At the r²SCAN level, Ag (Fm-3m) shows a unit cell volume of 69.20 Å³ and a number of atoms in the cell of 4.
According to GGA-PBE, PrSCl (P21/c) has a unit cell volume (Z = 4) of 341.0 Å³ and a volume per atom of 28.42 Å³.
According to r2SCAN+rVV10, bischofite (MgCl2·6H2O) has a cell volume (42 atoms) of 403.6 Å³ and a volume per atom of 9.610 Å³.
According to GGA-PBE, C3Si (P3m1) has a cell volume of 97.78 Å³, a number of formula units Z of 3 and a volume per atom of 8.148 Å³.
At the HSE level, ZrIrCuAl (F-43m) shows a volume of the conventional unit cell (Z = 4) of 248.5 Å³.
According to GFN1-xTB (tight binding), CoPtNi6Si8 (Pm) (remark: doubtful: it relaxed to a cell whose proportions differ from the given one's by over 8%) has a unit-cell volume (Z = 1) of 222.5 Å³.
At the GGA-PBEsol level, Ti3Si4C7 (R3m) shows a unit cell volume (hexagonal axes) of 478.1 Å³ and a number of formula units Z of 3.
According to MACE-MPA-0+D3(BJ) (machine-learned potential), Cd3PBrI2 (Pm) has a volume of the unit cell of 238.6 Å³ and a number of atoms in the cell of 7.
According to r2SCAN+rVV10, Ga2Sb2Te5 (P3m1) has a unit cell volume of 287.6 Å³ and a number of formula units Z of 1.
At the r²SCAN level, LaPt (Cmcm) shows a unit cell volume (8 atoms) of 202.4 Å³.
According to r²SCAN, AgCrGeS3 (Cmcm) has a unit cell volume (24 atoms) of 468.5 Å³.
According to PET-MAD-S 1.6 (machine-learned potential), Ir2N (P63/mmc) has a cell volume of 70.42 Å³ and a number of formula units Z of 2.
At the PET-MAD-S 1.6+D3(BJ) (machine-learned potential) level, ordered Sn0.25Si0.25Ge0.5 (P3m1) shows a unit cell volume of 198.8 Å³ and a number of atoms in the cell of 8.
According to r²SCAN, BaInP (P3m1) has a volume of the unit cell (3 atoms) of 94.42 Å³.
According to GGA-PBE, NaInO2 (sodium indate) (R-3m) has a unit cell volume (hexagonal axes) of 155.3 Å³ and a number of formula units Z of 3.
At the GGA-PBEsol level, Bi2MoO6 (Aea2) shows a unit cell volume of 496.1 Å³ and a number of formula units Z of 4.
According to r²SCAN, La2NiSb (Pnma) has a unit cell volume of 446.0 Å³ and a number of atoms in the cell of 16.
According to HSEsol, CaLa2Co2 (P2/m) (remark: doubtful: this method may have relaxed the cell to another structure than the given one) has a unit-cell volume of 130.5 Å³ and a number of atoms in the cell of 5.
According to r²SCAN, GeSc2Se2Te2 (R-3m) has a cell volume (hexagonal axes, 21 atoms) of 630.5 Å³.
At the DFT-LDA level, Ta2Pb (I4/mmm) shows a cell volume V (6 atoms) of 113.9 Å³.
According to MACE-MPA-0+D3(BJ) (machine-learned potential), BiSbSeTe2 (P21/m) has a cell volume of 311.4 Å³ and a number of formula units Z of 2.
According to r2SCANh, PbTi2O6 (C2/m) has a unit cell volume (18 atoms) of 214.4 Å³.
At the GGA-PBEsol level, TaNbSe5 (I4mm) shows a unit cell volume (Z = 2) of 544.0 Å³.
At the r²SCAN level, Nb2CSe2 (P-3m1) shows a cell volume V (5 atoms) of 90.00 Å³.